Calculated properties

FeRuTa6 (space group Amm2), superlattice, 1/1 stacking by WC => density of states within about 0.4 eV of the Fermi energy 0.714 states/eV per atom
Bi3MnZr5 (space group P-62m) by r2SCAN => mean net atomic charge of Zr from Bader analysis 1.01 e, mean net atomic charge of Mn from Bader analysis -0.86 e, mean net atomic charge of Bi from Bader analysis -1.39 e